crystal	system	method	remark	result
4H-SiC/Ga$_{0.9}$Y$_{0.1}$O$_{1.5}$ interface	-	r²SCAN with hybrid band edges	a learned potential made the glass; this method failed a lab check: barrier for electrons	conduction band offset (barrier for electrons) -0.74 eV
Ni2Ge on CdZnTe2(001)	-	r²SCAN with HSE06 band edges	this method failed a lab check: a barrier's change between two contacts on one III–V crystal; this method failed a lab check: a barrier's change between two nitrides or other such compounds on Si or Ge	n-type barrier height 0.83 eV; p-type barrier height 0.64 eV
monolayer TiS3 on 1T-TaS2	-	r²SCAN+rVV10 with HSE06 band edges	this method failed a lab check: a barrier's change between two contacts, against spectra	n-type barrier height 0.590 eV; p-type barrier height 0.526 eV
titanium disilicide (010) (Fddd) on top of β-BeO$_2$H$_2$(001), lattice match 3	-	r²SCAN+rVV10 with HSE06 band edges	this method failed a lab check: a barrier's change between two metals on one substrate	n-type barrier height 2.24 eV; p-type barrier height 5.36 eV
trigonal Sb$_2$Te(0001) on top of cubic rubidium hexachlorotellurate (111)	-	r²SCAN+rVV10 with HSE06 band edges	this method failed a lab check: a barrier's change between two metals on one substrate	n-type barrier height 0.41 eV; p-type barrier height 2.66 eV
orthorhombic V$_3$B$_4$(001) on top of cubic cadmium sulfide (100)	-	r²SCAN+rVV10 with HSE06 band edges	this method failed a lab check: a barrier's change between two metals on one substrate	n-type barrier height 0.415 eV; p-type barrier height 1.69 eV
monolayer α-In$_2$Se$_3$ (tetrahedral indium down) supported on 1T-TaSe$_2$	-	r²SCAN+rVV10 with HSE06 band edges	this method failed a lab check: a barrier's change between two contacts, against spectra	n-type barrier height 0.79 eV; p-type barrier height 0.748 eV
rutile ruthenium dioxide (100) on top of rhombohedral Ba$_2$BiSbO$_6$(10$\bar{1}$4)	-	r²SCAN+rVV10 with HSE06 band edges	this method failed a lab check: a barrier's change between two metals on one substrate	n-type barrier height 1.61 eV; p-type barrier height 1.10 eV
magnesium(0001)/Hf-terminated orthorhombic perovskite-structured strontium hafnate (101) interface	-	r²SCAN+rVV10 with HSE06 band edges	-	n-type barrier height 1.39 eV
rhombohedral diyttrium carbide (0001) on top of orthorhombic silicon diselenide (010)	-	r²SCAN+rVV10 with HSE06 band edges	this method failed a lab check: a barrier's change between two metals on one substrate	n-type barrier height 0.920 eV; p-type barrier height 1.74 eV
TiSi(010)/Si(110) interface with Ga substituted for Si	1.59×10¹⁴ per cm²	DFT (r2SCAN)	an idealized interface; this method failed its lab check	electron barrier height 0.40 eV; φ$_B$,p 0.38 eV
monolayer antimonene supported on Td-MoTe$_2$	-	r²SCAN+rVV10 with HSE06 band edges	this method failed a lab check: a barrier's change between two contacts, against spectra	n-type barrier height 1.32 eV; p-type barrier height 0.15 eV
AuZn on AlN(0001)	-	r²SCAN with HSE06 band edges	this method failed its lab check	n-type barrier height 2.27 eV; p-type barrier height 3.34 eV
Ta on InP(110)	-	r²SCAN with HSE06 band edges	this method failed a lab check: a barrier's change between two contacts on one III–V crystal; this method failed a lab check: a barrier's change between two nitrides or other such compounds on Si or Ge	n-type barrier height 0.51 eV; p-type barrier height 0.83 eV
amorphous Ca0.7Sc0.3O1.15 on 4H-SiC	-	r²SCAN with hybrid band edges	a learned potential made the glass; this method failed a lab check: barrier for electrons	conduction band offset (barrier for electrons) -0.74 eV
hexagonal Zr$_5$Si$_3$(0001) on top of α-GaGeTe(0001)	-	r²SCAN+rVV10 with HSE06 band edges	this method failed a lab check: a barrier's change between two metals on one substrate	n-type barrier height 0.91 eV; p-type barrier height -0.10 eV
hexagonal cobalt(10$\bar{1}$0) on top of tetragonal zirconia(001), lattice match 2	-	r²SCAN+rVV10 with HSE06 band edges	this method failed a lab check: a barrier's change between two metals on one substrate	n-type barrier height 1.47 eV; p-type barrier height 4.22 eV
α-Ta(110) on top of orthorhombic germanium difluoride (101)	-	r²SCAN+rVV10 with HSE06 band edges	this method failed a lab check: a barrier's change between two metals on one substrate	n-type barrier height 1.66 eV; p-type barrier height 3.48 eV
Fm-3m Co2MnSi(211) on Pnma Ca2Si(001)	-	r²SCAN+rVV10 with HSE06 band edges	this method failed a lab check: a barrier's change between two metals on one substrate	n-type barrier height 0.599 eV; p-type barrier height 0.0779 eV
NiSi$_2$(110)/Si(110) interface with Te substituted for Si	1.59×10¹⁴ per cm²	hybrid DFT (HSE06)	an idealized interface; the same calculation in r2SCAN failed its lab check	electron barrier height 0.28 eV; φ$_B$,p 0.87 eV
amorphous Sc0.7Hf0.3O1.65 on GaN	-	r²SCAN with hybrid band edges	a learned potential made the glass; this method failed a lab check: barrier for electrons	conduction band offset (barrier for electrons) 1.617 eV
interface between vanadium digermanide and germanium(110)	-	r²SCAN with HSE06 band edges	-	n-type barrier height 0.680 eV; p-type barrier height -0.0270 eV
hexagonal zirconium(0001) on top of tetragonal cadmium tin arsenide (110)	-	r²SCAN+rVV10 with HSE06 band edges	this method failed a lab check: a barrier's change between two metals on one substrate	n-type barrier height -0.49 eV; p-type barrier height 0.68 eV
ErSi on Si(001), with segregated In	-	r²SCAN with HSE06 band edges	this method failed its lab check; 4f levels left out	n-type barrier height 0.54 eV; p-type barrier height 0.58 eV
interface between gadolinium hexaboride and β-Ga$_2$O$_3$(100)	-	r²SCAN with HSE06 band edges	this method failed its lab check; 4f levels left out	n-type barrier height 0.24 eV; p-type barrier height 3.94 eV
hexagonal chromium aluminum carbide (0001) on top of rhombohedral zinc carbonate (10$\bar{1}$4)	-	r²SCAN+rVV10 with HSE06 band edges	this method failed a lab check: a barrier's change between two metals on one substrate	n-type barrier height 2.54 eV; p-type barrier height 3.30 eV
tetragonal tantalum dioxide (100) on top of C-type lutetium oxide (110)	-	r²SCAN+rVV10 with HSE06 band edges	this method failed a lab check: a barrier's change between two metals on one substrate	n-type barrier height 1.88 eV; p-type barrier height 3.83 eV
interface between Y$_2$Au and InGaAs$_2$(001)	-	r²SCAN with HSE06 band edges	this method failed its lab check	n-type barrier height -0.34 eV; p-type barrier height 0.86 eV
ZrIr2 on 4H-SiC(000-1)	-	r²SCAN with HSE06 band edges	this method failed its lab check	n-type barrier height 1.21 eV; p-type barrier height 1.93 eV
cubic iridium(111) on top of rhombohedral aluminum carbide (0001)	-	r²SCAN+rVV10 with HSE06 band edges	this method failed a lab check: a barrier's change between two metals on one substrate	n-type barrier height 0.97 eV; p-type barrier height 1.17 eV
hexagonal zinc(0001) on top of silica(101) (P4$_1$2$_1$2)	-	r²SCAN+rVV10 with HSE06 band edges	this method failed a lab check: a barrier's change between two metals on one substrate	n-type barrier height 3.27 eV; p-type barrier height 4.28 eV
VPt2 on ZnSe(001)	-	r²SCAN with HSE06 band edges	this method failed its lab check	n-type barrier height 1.30 eV; p-type barrier height 0.99 eV